PrTiO$_2$N [Pna2$_1$]; DFT-PBE (remark: 4f moments left out); net magnetic moment: 0.00 μB per formula unit
Ta$_2$Si [I4/mcm]; DFT (r2SCAN); magnetic moment: 0.00 μB/formula unit
Mn2Fe4CoNi5 [Pmm2]; HSE03 (remark: another spin order may be lower); magnetic moment per formula unit: 24.13 μB
Mn$_4$CuS$_8$ [F$\bar{4}$3m]; DFT (r2SCAN) (remark: not the ground state); net magnetic moment per f.u.: 12.98 μ_B
PrFe$_4$B$_4$ [P4$_2$/n]; DFT (r2SCAN) (remark: 4f moments left out); total magnetic moment: 0.00 μB/formula unit
NiPt [R$\bar{3}$m]; DFT-PBE; magnetic moment: 1.06 μB per formula unit
Fe$_2$CoNi [R3m]; DFT-PBE (remark: another spin order may be lower); total spin moment per formula unit: 7.42 μB
InSi$_2$Sb [P3]; r2SCAN+rVV10; net moment per formula unit: 0.00 μB
PrCo2B2 [I4/mmm]; MGGAC (remark: other calculations of this phase find no net moment); net magnetic moment: 2.12 μB per formula unit
CsIrF6 [R-3]; DFT (r2SCAN); net magnetic moment: 0.00 μB per formula unit
Ca2In2S5 [P-3m1]; r2SCAN+rVV10; total magnetization: 0.00 μB per formula unit
NiPt$_5$ [P4/mmm]; DFT-PBEsol (remark: doubtful); net moment: 0.96 μB/formula unit
Ta$_2$Te$_2$O$_{11}$ [C2/c]; r2SCANh; net moment per formula unit: 0.00 μB
CaY$_2$Te$_4$ [P2/m]; hybrid DFT (HSE06); total magnetic moment: 0.00 μB per formula unit
Pd$_5$InAs [P4/mmm]; r2SCAN+rVV10; total spin moment: 0.00 μB/formula unit
GaTeI [Pnma]; r2SCAN+rVV10; total magnetic moment: 0.00 μB/formula unit
1T-VS$_2$ [P$\bar{3}$m1]; r2SCAN+rVV10; total spin moment per formula unit: 1.00 μB
Li$_3$CaGa$_2$ [Cmcm]; DFT-PBEsol; total spin moment: 0.00 μB/formula unit
GaAl3Sb4 [P-43m]; HSEsol; magnetic moment: 0.00 μB per formula unit
SrPt$_4$P$_6$ [P2$_1$/c]; DFT (r2SCAN); magnetic moment: 0.00 μB per formula unit
RbFeF$_4$ [Pmmn]; r2SCAN+U; net moment per formula unit: 0.00 μB
K2TeO3 [P63]; r2SCAN+rVV10; net moment: 0.00 μB/formula unit
Hf$_2$MnSi$_2$ [P4/mbm]; DFT (r2SCAN); net moment: 2.61 μB/formula unit
MnAu$_4$ [I4/m]; hybrid DFT (HSE06); net moment: 4.49 μB/formula unit
wulfenite (PbMoO$_4$) [I4$_1$/a]; DFT (r2SCAN); total magnetization: 0.00 μB per formula unit
ZnPo [F-43m]; r2SCAN+rVV10; magnetic moment: 0.00 μB/formula unit
CaCoIrGe2 [I-4m2]; DFT (r2SCAN); net magnetic moment: 0.00 μB/formula unit
InSi [Cmc2$_1$]; DFT (r2SCAN); magnetic moment: 0.00 μB/formula unit
FePt [C2/m]; DFT (r2SCAN); magnetic moment: 3.50 μB/formula unit
Li$_3$Mn$_2$NiP$_3$ [P4/nmm]; DFT (r2SCAN); total spin moment: 0.00 μB/formula unit
Ni2HfSi [P63/mmc]; DFT (r2SCAN); total magnetic moment per formula unit: 0.2 μB
shandite Co$_3$Sn$_2$S$_2$; revPBE+D3; total magnetic moment: 1.00 μB/formula unit